Computed values

Task: estimate the r2SCAN meta-GGA result for TiAlCl6 [R-3].
Answer: unit cell volume (hexagonal axes, Z = 3) 514.0 Å³